perovskite GaO3Y (#62); r2SCAN+D3(BJ); unit cell volume: 217.6 Å³; number of formula units Z: 4
K2LiAlH6 (Fm-3m); SevenNet-l3i5 (machine-learned potential); unit cell volume: 481.6 Å³; number of atoms in the cell: 40
ordered Sb2S1.5Te1.5 (#10); MACE-MPA-0+D3(BJ) (machine-learned potential); unit cell volume: 277.1 Å³; number of atoms in the cell: 10
hafnium aluminum carbide (HfAl8C7) (#166); r2SCAN meta-GGA; volume of the unit cell (hexagonal axes): 555.8 Å³; number of atoms in the cell: 48
silver cadmium aluminum sulfide (AgCdAlS3) (#8); r2SCAN+SOC; unit cell volume (Z = 2): 271.1 Å³
rubidium bismuth fluoride (RbBiF6) (#148); DFT (PBEsol); cell volume (hexagonal axes): 419.2 Å³; number of atoms in the cell: 24
defect chalcopyrite CdGa2Te4; PET-OMAD-S (machine-learned potential); cell volume V (14 atoms): 438.3 Å³; volume per atom: 31.31 Å³
ZB InP; DFT (PBE); unit cell volume: 211.5 Å³; number of atoms in the cell: 8
Ca3Fe2O5Br2 (I4/mmm); r2SCAN meta-GGA; cell volume: 384.1 Å³; number of atoms in the cell: 24
Pb4SSeTe2 (Pmm2); DFT-LDA; volume of the unit cell (8 atoms): 236.2 Å³
3R-AlCuO2; rigid-ion Morse (force field); unit cell volume (hexagonal axes, 12 atoms): 118.1 Å³
ordered Cd0.5Zn0.5S0.25Te0.5Se0.25 (#6); DFT (PBEsol); volume of the unit cell (8 atoms): 216.5 Å³
Nb (Pm-3n); HSE06 hybrid DFT; unit cell volume: 147.1 Å³; number of atoms in the cell: 8
indium aluminum nitride (In2Al3N5) (#166); r2SCAN meta-GGA; unit cell volume (hexagonal axes): 299.7 Å³; number of formula units Z: 3
Hg3STe2 (#44); r2SCAN+rVV10; cell volume: 377.3 Å³; number of atoms in the cell: 12; volume per atom: 31.44 Å³
GePd5RuSi2 (#38); MACE-MPA-0 (machine-learned potential); volume of the conventional unit cell (18 atoms): 263.7 Å³; volume per atom: 14.65 Å³
magnesium aluminum tantalum oxide (Mg2AlTaO6) (#123); revTPSS; volume of the unit cell: 113.0 Å³; number of formula units Z: 1; volume per atom: 11.30 Å³
lithium nickel iron oxide (LiNi2FeO4) (#10); HSE06 hybrid DFT; conventional cell volume (8 atoms): 71.28 Å³; volume per atom: 8.910 Å³
sodium lanthanum tin oxide (NaLaSnO4) (#129); DFT (PBEsol); volume of the unit cell (14 atoms): 202.5 Å³
AsBa2Mg2OP (#63); r2SCAN meta-GGA; unit-cell volume: 644.4 Å³; number of atoms in the cell: 28
niobium tin platinum sulfide (NbSnPtS6) (#156); rev-vdW-DF2; cell volume (9 atoms): 183.6 Å³; volume per atom: 20.40 Å³
ordered Sn0.5Si0.5Ge2Pb (#38); DFT (PBE); volume of the conventional unit cell: 470.6 Å³; number of atoms in the cell: 16; volume per atom: 29.41 Å³
Cl2F2PbRb2 (#139); r2SCAN+rVV10+SOC; conventional cell volume (14 atoms): 377.1 Å³
calcium nickel boride (CaNi6B4) (#164); r2SCAN meta-GGA; unit cell volume (Z = 1): 128.8 Å³
chromium boride (Cr3B4) (#71); vdW-DF-cx; unit cell volume (14 atoms): 110.2 Å³
Br (Pm-3n); r2SCAN+D3; conventional cell volume: 176.0 Å³; number of atoms in the cell: 6; volume per atom: 29.33 Å³
AlBr4Cl3FPa (#1); r2SCAN meta-GGA; unit-cell volume: 337.2 Å³; number of atoms in the cell: 10
Hf2TiTa5Au2 intermetallic (#51); r2SCAN meta-GGA; volume of the unit cell (Z = 4): 735.6 Å³
Na4(SeO4)2·3H2O (#43); r2SCAN meta-GGA; cell volume (184 atoms): 2041 Å³
cesium calcium iridium hydride (CsCaIrH6) (#216); DFT (PBEsol); unit cell volume (Z = 4): 501.6 Å³
L12 Rh3Sc; MS2; volume of the unit cell (4 atoms): 58.64 Å³
Zn2SSe (R3m); DFT (PBEsol); unit cell volume (hexagonal axes): 249.0 Å³; number of atoms in the cell: 12